crystal & space group & theory & result \\
\hline
Rb₂KInBr₄ & P2/m & r2SCAN+rVV10+SOC & volume of the conventional unit cell (8 atoms) 301.0 Å³; volume per atom 37.62 Å³ \\
Bi₂(SeO₃)₂(SeO₄) & C2/c & r2SCAN+rVV10 & unit-cell volume (Z = 4) 869.4 Å³ \\
Rb3K3OTe2 & Fmm2 & r²SCAN & volume of the unit cell (Z = 4) 1292 Å³ \\
CsCaCO₃F & P6̄m2 & GGA-PBEsol & volume of the conventional unit cell 111.0 Å³; number of formula units Z 1; volume per atom 15.86 Å³ \\